According to r²SCAN, W3Ti (Fm-3m, no. 225) has a magnetic moment of 0.00 μB per formula unit.

According to r²SCAN, VRh2Sb (I4/mmm, no. 139) has a net moment per formula unit of 0.00 μB.

At the DFT-LDA level, BaOsF6 (R-3m) (remark: another spin order may be lower) shows a magnetic moment of 2.0 μB/formula unit.

According to r2SCAN+SOC, Rh3Cr (Pm-3m, no. 221) (remark: other calculations of this phase find no net moment) has a magnetic moment per formula unit of 1.70 μB.